Computed values

We ran r2SCAN+rVV10 on cubic double perovskite strontium magnesium tungstate and found that its density is 6.49 g/cm³, its energy above competing phases is 6 meV/atom and its cohesive energy is 6.19 eV/atom.
When a sheet of MoSSe [Pnma] (2L) is calculated with LDA, the surface electron affinity is 4.32 eV.
When barium zinc oxysulfide [Cmcm] (start: r²SCAN) is calculated with G0W0@r2SCAN, the least direct gap by G0W0 from r2SCAN is 4.22 eV and the excess of the least direct gap over the band gap by G0W0 from r2SCAN is 0.38 eV.
We ran GGA-PBEsol on AlIn$_{3}$Sb$_{4}$ [P$\bar{4}$m2] and found that its shear modulus (Hill average) is 21.90 GPa, its Young's modulus (Hill average) is 56.46 GPa, its elastic constant C11 is 78.03 GPa, its elastic constant C12 is 22.35 GPa, its elastic constant C13 is 34.46 GPa and its elastic constant C33 is 62.85 GPa.
We ran LDA on Bi2ZnO6 [P42/mnm] and found that its density is 8.58 g/cm³ and its states at Fermi level is 0.07 per eV per atom.
When GaAs, doped with 10^19.3 cm⁻³ Zn, grown at 875 °C with anion share 1 is calculated with r2SCAN (remark: in holes, at the solubility limit), the log10 of the doping limit per cm³ is 20.31.
We ran r²SCAN on C$_{2}$Pb$_{3}$Sc$_{4}$Y$_{3}$ [I4/mmm] and found that its volume is 22.2 Å³/atom.
When CN$_{2}$Nb$_{2}$V [P$\bar{6}$m2] is calculated with GGA-PBEsol, the density is 7.563 g/cm³, the mean distance to the nearest neighbour is 2.150 Å, the lattice constant a is 2.902 Å, the lattice constant c is 8.331 Å and the mean distance from the V site to its 6 nearest neighbours is 2.098 Å.